## In2Al2PAs3 (R3m)
GFN1-xTB (tight binding) results
unit cell volume (hexagonal axes): 580.4 Å³
number of formula units Z: 3

## CO2 (R-3m)
r2SCAN+rVV10 results
unit cell volume (hexagonal axes, Z = 3): 122.0 Å³